DFT results

1. TaPt2B (P-3m1): r²SCAN unit-cell volume (72 atoms) 956.2 Å³, volume per atom 13.28 Å³
2. ZnSc4N2S (P-6m2): r²SCAN unit cell volume 120.9 Å³, number of atoms in the cell 8, volume per atom 15.11 Å³
3. Pd4InAs (Pnma): r²SCAN unit cell volume 390.0 Å³, number of atoms in the cell 24, volume per atom 16.25 Å³
4. Ta (Pm-3n): r²SCAN unit cell volume 148.5 Å³, number of atoms in the cell 8, volume per atom 18.56 Å³
5. MgAlSi (Pnma): PBE cell volume (Z = 4) 214.7 Å³
6. Sr3CoRh2Ir3Ge6 (F222): r²SCAN unit-cell volume 1131 Å³, number of formula units Z 4
7. Ba3Mg3SbAs2H3 (R3): WC cell volume (hexagonal axes, Z = 3) 814.6 Å³
8. TiVO4 (Pmma): r²SCAN unit cell volume (Z = 2) 134.1 Å³, volume per atom 11.17 Å³
9. RhNiAl2 (Fm-3m): PET-OMat-S (machine-learned potential) cell volume V (16 atoms) 206.4 Å³
10. RuNbO4 (Pc): r²SCAN unit cell volume 133.7 Å³, number of formula units Z 2, volume per atom 11.14 Å³
11. DyPd2Si (Pnma): r²SCAN cell volume 278.9 Å³, number of atoms in the cell 16
12. HfNbP (P-62m): HSE06 volume of the conventional unit cell (Z = 3) 149.2 Å³, volume per atom 16.58 Å³